At the r2SCAN level, AgInSn in P1 shows a total DOS at the Fermi energy calculated with SOC of 0.33 per eV per atom.
At the r2SCAN+rVV10 level, a GST(0001)/hexagonal silicon nitride (10-10) stack shows a work per unit area to separate the interface into two free surfaces of 0.73 J/m², a minimum distance across the interface d<sub>min</sub> of 2.07 Å and a dipole-induced potential shift at the interface of -0.27 eV.
According to r2SCAN, Sr<sub>4</sub>ZnGa<sub>3</sub> in Imm2, #44 has an interband part of Im ε(ω) at a photon energy of 0.5 eV of 43, an interband part of Im ε(ω) at a photon energy of 0.75 eV of 27, an interband part of Im ε(ω) at a photon energy of 1 eV of 20, an interband part of Im ε(ω) at a photon energy of 1.25 eV of 16, an interband part of Im ε(ω) at a photon energy of 1.5 eV of 15 and an interband part of Im ε(ω) at a photon energy of 2 eV of 14.
According to r2SCAN+rVV10 shifted to the HSE06 gap, Ba<sub>4</sub>BiAsO in I4mm, #107 has a long-wavelength limit of the optical refractive index n<sub>∞</sub> of 2.86, a high-frequency relative permittivity of 8.16, an index of refraction n for 589 nm light of 3.47, a long-wavelength Δn of 0.048, a birefringence (λ = 589 nm) of 0.402 and a direct absorption onset at α = 1 μm⁻¹ of 1.15 eV.